Calculated properties

| Crystal | Symmetry | Method | Result |
|---|---|---|---|
| Ti4HfN5 | I4/m | PBE | unit cell volume 201.7 Å³; number of formula units Z 2 |
| Ca2La2Ru | P4/mmm | r2SCAN+rVV10 | unit cell volume 177.4 Å³; number of formula units Z 1 |
| CoV | P2/m | vdW-DF3-opt1 | unit cell volume 67.72 Å³; number of atoms in the cell 6 |
| GaIn3P3Sb | Pmm2 | PBEsol | unit cell volume 206.9 Å³; number of formula units Z 1; volume per atom 25.86 Å³ |
| TiPbO2Te | P4/mmm | PBEsol | unit cell volume (5 atoms) 90.43 Å³ |
| open-framework Si (Si24) | Cmcm | EDIP (force field) | unit cell volume 535.9 Å³; number of atoms in the cell 24 |
| KNiFeF6 | P312 | r2SCAN+U | unit cell volume (9 atoms) 137.4 Å³; volume per atom 15.27 Å³ |
| Al4Ga2ZnY | P4/mmm | SCAN+rVV10 | unit cell volume (Z = 1) 146.1 Å³ |
| AgHg2InBr4 | P1 | r2SCAN+rVV10 | unit cell volume (8 atoms) 251.4 Å³ |
| Ti2Nb2C3 | C2/m | r2SCAN | unit cell volume 168.7 Å³; number of atoms in the cell 14 |
| Mg12SbTe10I | P-42m | r2SCAN+rVV10 | unit cell volume 809.3 Å³; number of formula units Z 1 |
| NpMgPd6 | P4/mmm | r2SCAN | unit cell volume 131.0 Å³; number of formula units Z 1 |
| MoWN | R3m | PBEsol | unit cell volume (hexagonal axes, 9 atoms) 106.7 Å³ |
| ZrGe3O8 | P2/m | MACE-MPA-0 (machine-learned potential) | unit cell volume (Z = 1) 127.2 Å³ |
| Hf2Zr6SiCN4 | C2 | PET-MAD-S 1.6 (machine-learned potential) | unit cell volume 424.3 Å³; number of formula units Z 2 |
| Y4AsP2 | I-42d | r2SCAN | unit cell volume 629.4 Å³; number of formula units Z 4 |
| TaHfGe | Pnma | r2SCAN | unit cell volume (12 atoms) 217.0 Å³ |
| ZrSi2C3 | P3m1 | PBEsol | unit cell volume 145.9 Å³; number of atoms in the cell 12 |
| Ga3In2AlP6 | Cm | PBEsol | unit cell volume (24 atoms) 522.9 Å³ |
| Cu2RhSc8 | C2/m | r2SCAN | unit cell volume (Z = 2) 445.5 Å³ |
| ordered Hf0.25Zr0.5Ti0.25Te2 | P2/m | r2SCAN+D3(BJ) | unit cell volume 357.7 Å³; number of atoms in the cell 12 |
| Ga9Ru5Gd2 | I4/mmm | PBE+U | unit cell volume 521.9 Å³; number of formula units Z 2 |
| ThFeI4Cl2 | C2/m | r2SCAN+U | unit cell volume (Z = 4) 1383 Å³ |
| Co2Pd3CrO6 | C2/m | SevenNet-0 (machine-learned potential) | unit cell volume 288.2 Å³; number of atoms in the cell 24 |
| zirconium dioxide | P4_2/nmc | LDA | unit cell volume 64.78 Å³; number of formula units Z 2 |
| ordered AgZnIn0.5Ga0.5 | Pm | r2SCAN | unit cell volume 106.0 Å³; number of atoms in the cell 6; volume per atom 17.67 Å³ |
| ScInN2 | P-6m2 | PET-OMat-S (machine-learned potential) | unit cell volume 57.64 Å³; number of formula units Z 1 |
| LaNaTe2 | R-3m | r2SCAN+D4 | unit cell volume (hexagonal axes) 413.3 Å³; number of atoms in the cell 12 |
| ordered Hf0.5Ti0.5O2 | Pc | SevenNet-0 (machine-learned potential) | unit cell volume (12 atoms) 132.5 Å³ |
| TlHgPr | P-62m | r2SCAN | unit cell volume (9 atoms) 248.2 Å³; volume per atom 27.58 Å³ |
| MoGdN3 | C2/c | r2SCAN | unit cell volume (Z = 8) 600.0 Å³ |
| HfCe4O10 | R-3m | r2SCAN | unit cell volume (hexagonal axes, 45 atoms) 578.7 Å³ |